## GeSe [R-3m]
r2SCAN+rVV10 results
energy spacing of the two uppermost valence bands: 2.42 eV